Sc2AsTe in P63/mmc, pair: As Te by PET-MAD, in a cluster expansion on structures that the potential relaxed and DFT didn't (remark: or higher) => temperature at which the structure becomes fully disordered in a cluster expansion trained on machine-learning potential energies 4000 K